Q: What does hybrid DFT (HSE06) give for Fe$_2$SbTe (P-6m2, #187) (remark: other calculations of this phase find no net moment)?
A: The net magnetic moment is 4.49 μB per formula unit.

Q: What does DFT (PBE) give for Y$_2$Fe$_3$Co (P6$_3$/mmc, #194)?
A: The net magnetic moment is 6.4 μB per formula unit.

Task: estimate the PBE+U result for Bi2Ni2Ga2O9 (Pbam) (remark: another spin order may be lower).
Answer: net magnetic moment 2.00 μB per formula unit

Task: estimate the DFT (r2SCAN) result for Ni8Zn3GeSi12 (P1).
Answer: net magnetic moment 0.00 μB per formula unit

Q: What does optB88-vdW give for Ba$_2$CoZnO$_2$S$_2$ (P3m1, #156) (remark: another spin order may be lower)?
A: The net magnetic moment is 3.00 μB per formula unit.

Q: What does DFT (r2SCAN) give for Lu$_2$PtSi$_2$ (C2/m, #12)?
A: The net magnetic moment is 0.47 μB per formula unit.

Q: What does rev-vdW-DF2 give for 1T-HfSe$_2$?
A: The net magnetic moment is 0.00 μB per formula unit.

Q: What does DFT (r2SCAN) give for Ag2RhHfO5 (P21)?
A: The net magnetic moment is 0.00 μB per formula unit.

Q: What does DFT (r2SCAN) give for La$_2$RhPt$_3$Ge$_4$ (P-4m2, #115)?
A: The net magnetic moment is 0.57 μB per formula unit.

Q: What does r2SCAN+SOC give for CsCl-type NiO (remark: not the ground state)?
A: The net magnetic moment is 2.00 μB per formula unit.

Q: What does DFT (r2SCAN) give for LiSrAlSb2 (P3m1)?
A: The net magnetic moment is 0.00 μB per formula unit.

Q: What does DFT (r2SCAN) give for Sc$_2$Fe$_3$Ir (P6$_3$/mmc, #194)?
A: The net magnetic moment is 6.39 μB per formula unit.

Task: estimate the hybrid DFT (HSE06) result for In$_2$AsP (I-42d, #122).
Answer: net magnetic moment 0.00 μB per formula unit

Q: What does DFT (r2SCAN) give for TiTaFe3Si (P63mc)?
A: The net magnetic moment is 0.00 μB per formula unit.

Task: estimate the DFT-LDA result for W2Rh3Co3 (Amm2).
Answer: net magnetic moment 0.02 μB per formula unit

Task: estimate the r2SCANh result for AlB (P63/mmc).
Answer: net magnetic moment 0.00 μB per formula unit

Q: What does r2SCAN+rVV10 give for La2Al2Si2As (R-3m)?
A: The net magnetic moment is 0.00 μB per formula unit.

Q: What does r2SCAN+rVV10 give for GaSeBr (P21/c)?
A: The net magnetic moment is 0.00 μB per formula unit.

Q: What does hybrid DFT (HSE06) give for TiNb$_3$O$_6$ (R-3, #148)?
A: The net magnetic moment is 0.00 μB per formula unit.

Task: estimate the DFT (PBEsol) result for Fe$_2$Co$_2$Al (R-3m, #166).
Answer: net magnetic moment 7.47 μB per formula unit

Task: estimate the DFT (PBEsol) result for Rb$_2$MnI$_4$ (I4/mmm, #139) (remark: not the ground state).
Answer: net magnetic moment 5.00 μB per formula unit

Q: What does DFT (r2SCAN) give for Li$_3$Fe$_3$NiO$_8$ (R-3m, #166) (remark: other calculations of this phase find no net moment)?
A: The net magnetic moment is 15.0 μB per formula unit.

Task: estimate the r2SCAN+rVV10 result for needle-like SrHfSe$_3$ (Pnma, #62).
Answer: net magnetic moment 0.00 μB per formula unit

Q: What does r2SCAN+rVV10 give for CdGa$_4$Sb$_4$Se (Cm, #8)?
A: The net magnetic moment is 0.00 μB per formula unit.

Q: What does DFT (r2SCAN) give for V3ReOs4Si (R-3)?
A: The net magnetic moment is 0.00 μB per formula unit.

Q: What does BLYP give for Cr$_4$Zn$_2$CAs (P-3m1, #164)?
A: The net magnetic moment is 0.15 μB per formula unit.

Task: estimate the DFT (PBEsol) result for Fe3PtNi4 (R-3m) (remark: another spin order may be lower).
Answer: net magnetic moment 10.77 μB per formula unit

Q: What does DFT (r2SCAN) give for HfCuSi (Pnma, #62)?
A: The net magnetic moment is 0.00 μB per formula unit.

Q: What does rMS-RPBEl give for Hf$_2$FeCo (P4/mmm, #123)?
A: The net magnetic moment is 1.10 μB per formula unit.

Task: estimate the HSE06+D3 result for Sn$_2$OI$_2$ (C2/m, #12).
Answer: net magnetic moment 0.00 μB per formula unit

Q: What does r2SCANh give for Y$_{17}$Fe$_6$SbO$_{36}$ (P1, #1) (remark: the magnetic order is undecided)?
A: The net magnetic moment is 30.0 μB per formula unit.

Task: estimate the DFT (r2SCAN) result for ScGaH (Cmcm, #63).
Answer: net magnetic moment 0.00 μB per formula unit